## Ba2HgAuAs2 [P-6m2, hexagonal]
OFR2 results
unit cell volume (Z = 1): 167.9 Å³
volume per atom: 27.99 Å³

## LaIrIn4 [Cmcm]
r²SCAN+rVV10 results
unit-cell volume (24 atoms): 564.2 Å³

## CaCu4In [F-43m]
r2SCAN meta-GGA results
cell volume V: 371.0 Å³
number of formula units Z: 4

## Cs2AgGaCl6 [P-3m1]
DFT (PBE) results
unit cell volume: 319.7 Å³
number of atoms in the cell: 10

## Ti2W10AlCu3 [Fmm2, orthorhombic]
HSE06 hybrid DFT results
volume of the conventional unit cell: 958.6 Å³
number of formula units Z: 4

## anatase TiO2 [I41/amd]
vdW-DF2 results
cell volume V (12 atoms): 145.4 Å³

## B1 zinc telluride
PET-OMat-S (machine-learned potential) results
volume of the conventional unit cell (8 atoms): 193.4 Å³
volume per atom: 24.18 Å³

## Sr2HfS4 [Pbca, orthorhombic]
r²SCAN+rVV10 results
unit cell volume (28 atoms): 718.5 Å³

## MgCuMo2O8 [P2, monoclinic]
r2SCAN meta-GGA results
volume of the unit cell: 129.8 Å³
number of formula units Z: 1
volume per atom: 10.82 Å³

## SbSiTe3 [R-3, rhombohedral]
DFT (PBEsol) results
conventional cell volume (hexagonal axes, Z = 6): 936.9 Å³
volume per atom: 31.23 Å³

## HgMnTe3O12 [R-3]
r²SCAN+U results
conventional cell volume (hexagonal axes, Z = 3): 604.4 Å³

## Ag6Ge2O7 [P2_1, monoclinic]
r2SCAN meta-GGA results
unit-cell volume (60 atoms): 872.2 Å³
volume per atom: 14.54 Å³

## Sc2GeTe [R-3m, rhombohedral]
r²SCAN+rVV10 results
unit cell volume (hexagonal axes, Z = 3): 277.4 Å³

## RbVF3 [R-3m, rhombohedral]
r²SCAN+U results
unit-cell volume (hexagonal axes): 926.4 Å³
number of atoms in the cell: 60

## CdMg3S4 [Cm, monoclinic]
r2SCAN meta-GGA results
volume of the unit cell: 372.4 Å³
number of atoms in the cell: 16

## CdAl4P4Se [R3m, rhombohedral]
BEEF-vdW results
conventional cell volume (hexagonal axes): 669.1 Å³
number of formula units Z: 3

## Sr2SnSe5 [P21212]
AM05 results
volume of the unit cell (Z = 8): 1715 Å³

## cubic SbNa3 [Fm-3m, cubic]
DFT (PBE) results
unit cell volume: 425.5 Å³
number of atoms in the cell: 16
volume per atom: 26.59 Å³

## NiV2S4 [C2/m, monoclinic]
AM05 results
volume of the unit cell: 196.3 Å³
number of formula units Z: 2
volume per atom: 14.02 Å³

## MnC2N2S2 [P-1, triclinic]
r²SCAN+rVV10 results
volume of the unit cell: 122.1 Å³
number of formula units Z: 1

## Sb (antimony) [I4/mmm, tetragonal]
HSE03 results
cell volume V (2 atoms): 54.41 Å³

## Pt2AgCu3Al2 [R3m, rhombohedral]
EAM (force field) results
unit cell volume (hexagonal axes): 332.1 Å³
number of formula units Z: 3

## NaCu2InI6 [Pm, monoclinic]
r²SCAN+rVV10 results
unit cell volume: 330.2 Å³
number of atoms in the cell: 10

## HfWZn6 [P4/mmm]
DFT-LDA results
cell volume (Z = 1): 112.8 Å³